Crystal; Space group; System; Functional; Remark; Result
trigonal silver nickel aluminum fluoride (AgNiAlF6); P-31c; -; r2SCAN+U; -; "rms displacement at 298 K (Ag, c) 0.104 Å; rms displacement at 298 K (Ag, perpendicular to c) 0.130 Å; rms displacement at 298 K (Ni, c) 0.123 Å; rms displacement at 298 K (Ni, perpendicular to c) 0.089 Å; rms displacement at 298 K (Al, c) 0.118 Å; rms displacement at 298 K (Al, perpendicular to c) 0.090 Å"
tetragonal BaCa2OP2Sr; I4mm; -; PBEsol; -; lowest optical phonon at the zone centre (negative if imaginary) 79.97 cm⁻¹
tetragonal CaLa2Zn intermetallic; P4/mmm; -; r²SCAN; metallic, and in good metals electrons carry most of the heat; "electronic thermal conductivity by Wiedemann Franz at 300 K (PBEsol) 9.8 W/(m K); bulk over shear modulus 1.55; longitudinal sound speed 3.12 km/s; transverse sound speed 1.84 km/s; mean sound speed 2.04 km/s; Debye temperature 188 K; minimum lattice thermal conductivity 0.36 W/(m K)"
cubic Ta2MoCo intermetallic; Fm-3m; -; r²SCAN; -; "plasma frequency 4.79 eV; rms Fermi velocity 4.79 ×10⁵ m/s; resistivity times mean free path 10.9 ×10⁻¹⁶ Ω m²; spin polarisation of current 40 %"
LaTiIr2Ga; I-4m2; -; HSE06; -; lowest optical phonon at the zone centre (negative if imaginary) 86.05 cm⁻¹
hexagonal Hf3Ir2CuAl3 intermetallic; P-62m; (10-10)-oriented surface, 6.2 Å film; PBEsol; -; work function 4.23 eV
tetragonal magnesium cobalt boride (MgCoB); P4/nmm; -; r²SCAN; -; "unscreened plasma energy of free electrons 3.96 eV; least unscreened plasma energy over polarisations 2.99 eV; lowest plasmon 11.54 eV; plasmonic quality −ε1/ε2 at 633 nm 0.17; sunlight absorbed by an opaque piece 43 %; daylight through a 10 nm film 29 %"
rhombohedral BTe; R-3m; -; HSE06; -; "calculated least direct gap 3.26 eV; calculated band gap with spin-orbit coupling 1.83 eV"
ScTi2N3; Immm; -; phonons alone in r2SCAN, at 300 K; -; "mean free path of electrons at 300 K in r2SCAN, with any correction for spin-orbit coupling 4.9 nm; phonon-limited resistivity at 300 K 19.13 μΩ cm"
hexagonal Nb2ZnAl3 intermetallic; P63/mmc; -; r²SCAN; -; bulk modulus 154 GPa
monoclinic gold tin arsenide (AuSn2As3); Cc; hole-type charge carriers; r2SCAN with spin–orbit coupling; The undoped crystal's own electrons and holes change the coefficient by 10 μV/K or more up to 10²⁰ per cm³ at 300 K, up to 10²⁰ at 600 K and up to 10²¹ at 900 K, and the second set's often at heavier doping and lower temperature too. Those values, of which some even have their sign reversed, hang on the overlap, and on giving electrons and holes the same relaxation time. r2SCAN can close a real gap. HSE06 gives these bands no gap; "Seebeck coefficient at 900 K (doping 1e+18 per cm³) -36 μV/K; Seebeck coefficient at 900 K (doping 1e+19 per cm³) -34 μV/K; Seebeck coefficient at 900 K (doping 1e+20 per cm³) -20 μV/K; Seebeck coefficient at 900 K (doping 1e+21 per cm³) 59 μV/K"
monoclinic cesium cerium actinium telluride (Cs3CeAc2Te6); C2/m; -; HSE06; -; calculated least direct gap 2.69 eV
orthorhombic strontium iron oxide (Sr4Fe4O11); Cmmm; -; r2SCAN+U; -; "highest mode slope 7.0 cm-1/GPa; highest mode Gruneisen parameter 1.51; least Gruneisen parameter of modes from 50 cm-1 0.68; bulk modulus 149 GPa"
ordered Hf0.5Zr0.5O2; Pc; complex of aluminum substituting for zirconium and tungsten substituting for hafnium, an ordered alloy; HSE06; "some electrons of Al_Zr–W_Hf(-4) may be the host's own; shallow levels aren't counted"; lowest stable charge -4 e
β-SiZr; -; -; r²SCAN; -; "resistivity rise at 300 K 0.40 % per K; resistivity at 77 K 1.3 μΩ cm; resistivity of 8nm wire along best of three axes at 300 K 32 μΩ cm; current weighted mean free path at 300 K 19 nm; Drude lifetime at 300 K 27 fs; electronic thermal conductivity by Wiedemann Franz at 300 K 55 W/(m K)"
MoN2F5; Immm; -; r2SCAN+U+rVV10 shifted to the HSE06 gap; -; "calculated onset above band gap 0.14 eV; onset of direct absorption at 10 per μm 3.77 eV; direct absorption at 589 nm 0.00 per μm; efficiency of an ideal solar cell 0.5 μm thick by direct absorption 2.4 %"
rhombohedral ordered Mg2Ge0.5Si0.5; R-3m; at 300 K; r²SCAN; -; "lattice thermal conductivity within one 100 nm grain (a) 5.0 W/(m K); lattice thermal conductivity within one 100 nm grain (b) 5.0 W/(m K); lattice thermal conductivity within one 100 nm grain (c) 4.4 W/(m K)"
monoclinic lanthanum hafnium oxide (La2Hf2O7); P21; -; SevenNet-0 (machine-learned potential); -; volume 14.4 Å³/atom
amorphous Zn0.68In0.24W0.08O1.28; -; -; r2SCAN with HSE06's shift; a learned potential made the glass; refractive index at 633 nm 2.094
monoclinic scandium gallium aluminum oxide (ScGa2AlO6); C2/c; at 300 K; r²SCAN; -; "lattice thermal conductivity 13 W/(m K); isotopically pure lattice thermal conductivity 13 W/(m K); lattice thermal conductivity in 100 nm grains 6.6 W/(m K); lattice thermal diffusivity 4.6 mm²/s; isochoric heat capacity 2.77 MJ/(m³ K); heat capacity weighted anharmonic linewidth percent of frequency 1.2"
tetragonal rubidium copper mercury fluoride (Rb2CuHgF6); I4/mmm; -; r²SCAN; -; electron effective mass 1.70 m_e
orthorhombic Y4ZnSn3 intermetallic; Pmm2; -; r²SCAN; -; calculated band gap with spin-orbit coupling 0.00 eV
monoclinic Zn4In2Ga5 intermetallic; C2/m; -; r²SCAN; -; "reflectance (450 nm) 82 %; reflectance (550 nm) 81 %; reflectance (633 nm) 82 %; reflectance (650 nm) 82 %"
NpO2Br; P21/m; -; HSE06; -; calculated least direct gap 2.39 eV